Computed values

| Formula | Symmetry | Case | Theory | Remark | Result | experiment |
|---|---|---|---|---|---|---|
| ordered Cd0.25Hg0.75S | #160 | 0.5 GPa | HSE12 | - | computed band gap 1.0 eV | - |
| LaB6 | Pm-3m | - | GGA-PBEsol | - | lattice constant a 4.130 Å | a = 4.145 Å |
| 4H-SiC | - | oxygen-germanium pair (O_i–Ge_Si) | r2SCAN meta-GGA | - | metastable transition level above valence band (-1/-2) 1.21 eV | - |
| Na2AuBi | Cmcm | (110) surface, ending in half a plane of Na over Bi, from the bulk band edges | r2SCAN+rVV10 | - | surface ionization energy 3.4 eV | - |
| I41md NbP(101) on P63mc BeO(11-20) | - | - | r2SCAN+rVV10 | this method failed a lab check: work of separation | work of separation 0.709 J/m² | - |
| V3Mn2Al | P4mm | - | r2SCAN meta-GGA | - | absorption of a small sphere in water (400 to 700 nm) 9.6 μm²/μm³; absorption of a small sphere in water (700 to 1350 nm) 4.6 μm²/μm³ | - |
| Sc3HfGeSi7 | Pmm2 | - | r2SCAN meta-GGA | - | shear modulus 80.0 GPa; Young's modulus 190 GPa; Poisson ratio 0.19; density 4.80 g/cm³; hydrostatic bulk modulus 95.2 GPa; universal anisotropy index 0.87 | - |
| BaIn4 | #139 | - | r2SCAN meta-GGA | - | interband ε2 (3 eV) 13; interband ε2 (5 eV) 4.0 | - |
| Na6BiF12 | #2 | - | r2SCAN meta-GGA | - | volume 14 Å³/atom | - |
| Sr7Bi3N2 | #65 | - | r2SCAN+rVV10 | - | plasma frequency 1.64 eV; rms Fermi velocity 2.39 ×10⁵ m/s; resistivity times mean free path 50.1 ×10⁻¹⁶ Ω m²; lowest plasma frequency 1.39 eV; highest plasma frequency 1.85 eV; resistivity times mean free path along best axis 42.2 ×10⁻¹⁶ Ω m² | - |
| Sn2P2Se6 | #14 | phosphorus vacancy (V_P) | r2SCAN+rVV10 with HSE06 band edges | further charges may be stable | transition level above valence band (+1/-1) 0.80 eV; transition level below conduction band (+1/-1) 0.91 eV | - |
| rhombohedral BaBiO3 | #148 | neutral barium vacancy (V_Ba), Ba-rich | r2SCAN meta-GGA | - | defect formation energy 6.7 eV | - |
| Nb2Fe3Mo | #166 | - | GGA-PBEsol | - | density of states within about 0.2 eV of the Fermi level 1.286 states/eV per atom; shear modulus (Hill average) 104.1 GPa; Young's modulus (Hill average) 275.2 GPa; elastic constant C11 411.2 GPa; elastic constant C12 164.3 GPa; elastic constant C13 186.8 GPa | - |
| Fd-3m ZrW2(111) on P42/mnm TiO2(101) | - | - | r2SCAN+rVV10 with HSE06 band edges | this method failed a lab check: a barrier's change between two metals on one substrate | electron barrier 0.41 eV; hole barrier 2.96 eV | - |
| AgZn2InS4 | #121 | nitrogen on the sulfur site (N_S), in the growth limit that most favours this defect | r2SCAN with HSE06 band edges | - | formation energy with Fermi level at valence band top (charge +2) 4.32 eV; formation energy with Fermi level at valence band top (charge +1) 4.52 eV; formation energy with Fermi level at valence band top (charge 0) 3.67 eV; formation energy with Fermi level at valence band top (charge -1) 4.31 eV | - |
| AlS2 | P-1 | - | HSE06+D3 | - | computed band gap 2.5 eV | - |
| BeSnP2 | #122 | chlorine in an interstitial position (Cl_i) | r2SCAN, against HSE06's band edges | - | defect's donor level, below the conduction-band bottom 0.20 eV; defect's acceptor level, above the valence-band top 1.44 eV; defect's deepest level, from the nearer band edge 0.20 eV | - |
| TaNb4VN6 | #146 | titanium on the vanadium site (Ti_V), 1 of 4 replaced | r2SCAN-L | - | density of states within about 0.4 eV of the Fermi level 0.255 states/eV per atom | - |
| LaWN3 | #160 | - | r2SCAN meta-GGA | - | mean Bader basin volume (La) 18.2 Å³; mean Bader basin volume (W) 9.5 Å³; mean Bader basin volume (N) 12.5 Å³ | - |
| Ba4Zn3Ga5 | #187 | - | r2SCAN meta-GGA | - | energy of formation -0.4 eV/atom | - |
| Sr2PtSn3 | #8 | - | r2SCAN meta-GGA | - | electrons per atom (filled shells, Pt 5d) 9.2; band centre from the Fermi level (filled shells, Pt 5d) -3.27 eV; electrons per atom (filled shells, Sn 5s) 1.6; band centre from the Fermi level (filled shells, Sn 5s) -7.60 eV; electrons per atom (filled shells, Sn 5p) 3.1; band centre from the Fermi level (filled shells, Sn 5p) -2.86 eV | - |
| P63/mmc WSe2(0001) with a R-3m Bi3Se4(0001) overlayer | - | - | r2SCAN+rVV10 | - | shortest distance across 3.56 Å; interface dipole 0.04 eV | - |
| delafossite LuAgO2 | R-3m | - | r2SCAN meta-GGA | - | energy of formation -2.5 eV/atom | - |
| β-K2Hg3Ge2S8 | - | - | r2SCAN+rVV10 | - | elastic constant (C44) 12.5 GPa; elastic constant (C55) 12.5 GPa; elastic constant (C66) 13.1 GPa; elastic constant (C15) 3.0 GPa; elastic constant (C25) 2.1 GPa; elastic constant (C35) 5.3 GPa | - |